Computed values

DFT-r2SCAN gives the (010) surface plane of V2FePt3 in Cmmm (VPt-terminated, with FePt beneath) a WF of 4.63 eV.
DFT-r2SCAN gives the (101) surface plane of Pd5GaP in P4/mmm (Pd-terminated, with Pd and Pd beneath) a WF of 4.39 eV.
DFT-r2SCAN predicts that the (101) surface plane of LaTiN2 in P4/nmm has a WF of 2.60 eV.
r2SCAN+rVV10 gives the (01-18) surface plane of Th4Si3Bi in R-3m a WF of 3.78 eV.